Co3PtPdNi7 (Fmmm) | EAM (force field) | volume of the unit cell 1105 Å³ | number of atoms in the cell 96
Ba2CrP2 (Ibam) | r2SCAN meta-GGA | cell volume (Z = 4) 573.4 Å³
CsDyZnTe3 (Cmcm) | B3LYP | cell volume (Z = 4) 951.6 Å³ | volume per atom 39.65 Å³
BeAl2P2 (P63/mmc) | r2SCAN meta-GGA | unit cell volume 170.5 Å³ | number of atoms in the cell 10
Ca12Ga8Al3SbSi12N36 (P1) | r2SCAN meta-GGA | conventional cell volume 870.5 Å³ | number of atoms in the cell 72
Ca3La2 (C2/m) | HSE06 hybrid DFT | unit cell volume (10 atoms) 418.2 Å³ | volume per atom 41.82 Å³
elpasolite Cs2NaYbCl6 | GGA-PBEsol | unit cell volume 1183 Å³ | number of formula units Z 4
rhombohedral Al4C3 | GGA-PBE | unit cell volume (hexagonal axes, 21 atoms) 244.7 Å³
Mg2CdHgSe4 (Cm) | MACE-MPA-0 (machine-learned potential) | volume of the unit cell (16 atoms) 461.7 Å³
Na3AlV2O8 (P-3m1) | r2SCAN meta-GGA | volume of the unit cell 168.3 Å³ | number of atoms in the cell 14
LaHg2 (P6/mmm) | rev-vdW-DF2 | volume of the unit cell (Z = 1) 78.03 Å³
Cd5S2Se3 (Imm2) | Stillinger-Weber (force field) | unit-cell volume 530.3 Å³ | number of formula units Z 2
Cd2SeTe (P3m1) | DFT-LDA | unit-cell volume 120.5 Å³ | number of formula units Z 1 | volume per atom 30.12 Å³
CrNb4S4 (I4/m) | r2SCAN meta-GGA | unit cell volume (18 atoms) 298.6 Å³
V (P6/mmm) | GGA-PBEsol | cell volume (3 atoms) 39.37 Å³ | volume per atom 13.12 Å³
TaWCo6 (P-6m2) | GGA-PBEsol (remark: doubtful) | unit cell volume 90.46 Å³ | number of atoms in the cell 8